formula & space group & method & result \\
\hline
C20H18N4 & P-1 & PET-MAD-S 1.6+D3(BJ) (machine-learned potential) & volume of the conventional unit cell 396.2 Å³; number of formula units Z 1; volume per atom 9.433 Å³ \\
monoclinic Ge$_{2}$IrTe$_{2}$Se$_{2}$ & C2/m & r²SCAN+rVV10 & conventional cell volume 338.7 Å³; number of formula units Z 2 \\
tetragonal Ti-Mn-Rh compound Ti$_{3}$Mn$_{2}$Rh & P4/mmm & r2SCAN & volume of the conventional unit cell 81.96 Å³; number of atoms in the cell 6 \\
trigonal CsSb(PO$_{4}$)$_{2}$ & P$\bar{3}$ & HSE06 & unit-cell volume (12 atoms) 193.2 Å³ \\
triclinic CaAuF$_{5}$ (calcium gold fluoride) & P$\bar{1}$ & r2SCAN & conventional cell volume (7 atoms) 118.8 Å³ \\
trigonal Cs-Na-In-Bi compound CsNaIn$_{2}$Bi$_{2}$ & P$\bar{3}$m1 & r²SCAN+rVV10 & volume of the unit cell 212.7 Å³; number of formula units Z 1 \\
monoclinic Cs$_{3}$SnPo$_{3}$ & C2/m & r²SCAN+rVV10 & unit-cell volume 1387 Å³; number of formula units Z 4 \\
orthorhombic MnCr$_{2}$WO$_{8}$ (manganese chromium tungsten oxide) & Cmmm & r2SCAN & conventional cell volume 243.7 Å³; number of atoms in the cell 24; volume per atom 10.16 Å³ \\
tetragonal TaMoO$_{4}$ (tantalum molybdenum oxide) & I4$_{1}$md & HSE06 & unit-cell volume (24 atoms) 283.4 Å³ \\
TaSi4CGe4 & Cm & PET-MAD-S 1.6 (machine-learned potential) & cell volume V (Z = 2) 385.8 Å³ \\
tetragonal Co-Ni-Al compound Co$_{5}$NiAl$_{2}$ & I4/mmm & PET-OMat-S (machine-learned potential) & volume of the conventional unit cell 182.1 Å³; number of atoms in the cell 16 \\
trigonal CaCd$_{2}$P$_{2}$ (calcium cadmium phosphide) & P$\bar{3}$m1 & PBE & unit cell volume (Z = 1) 114.0 Å³ \\
MgAgAs-type hafnium nickel tin & - & WC & cell volume V (12 atoms) 221.1 Å³ \\
orthorhombic KY(TeO$_{3}$)$_{2}$ & Pnma & r²SCAN0 & cell volume (Z = 4) 696.0 Å³ \\
La2PtPd & Fm-3m & r2SCAN & unit cell volume (16 atoms) 391.8 Å³ \\
Zn3Al2P4 & P-42c & r2SCAN & unit cell volume (Z = 2) 342.2 Å³ \\
Au3Pd & P63/mmc & r2SCAN & unit cell volume 134.8 Å³; number of atoms in the cell 8 \\
rhombohedral Ta$_{3}$Sb$_{2}$ (tantalum antimonide) & R$\bar{3}$m & PBEsol & volume of the conventional unit cell (hexagonal axes, Z = 6) 622.2 Å³ \\
NaGe3P3 & Pnma & r²SCAN+rVV10 & unit cell volume 589.7 Å³; number of formula units Z 4 \\
triclinic Ba$_{2}$Ga$_{2}$TaNbO$_{10}$ & P$\bar{1}$ & MACE-MPA-0 (machine-learned potential) & volume of the conventional unit cell 241.0 Å³; number of formula units Z 1 \\
tetragonal Rb$_{10}$O (rubidium oxide) & P4/mmm & r2SCAN & unit cell volume (Z = 1) 1058 Å³ \\
orthorhombic Ti-V-Cr-Mo compound TiV$_{5}$CrMo & Immm & HSE06 & cell volume V 215.5 Å³; number of atoms in the cell 16; volume per atom 13.47 Å³ \\
rhombohedral KTlBa$_{2}$Br$_{6}$ (potassium thallium barium bromide) & R3 & PET-OMat-S (machine-learned potential) & unit-cell volume (hexagonal axes, Z = 3) 1336 Å³ \\
orthorhombic Hf$_{3}$SnO$_{8}$ (hafnium tin oxide) & C222 & LAK & volume of the conventional unit cell (24 atoms) 336.3 Å³ \\